DFT results

rhombohedral KNaSn2Cl6 in R3, neutral K-on-Sn antisite defect (K_Sn) (6-fold site), 30-atom cell; DFT-PBEsol (remark: doubtful: the moment doesn't fit the electron count, so bands are partly filled on this k-mesh); M_tot per cell: 0.556 Bohr magnetons; maximum atom-resolved spin moment: 0.130 Bohr magnetons
cubic Fe2GaAl in Fm-3m, neutral missing Ga atom (v_Ga), 32-atom cell; DFT-PBEsol (remark: doubtful); M_tot per cell: 12.47 Bohr magnetons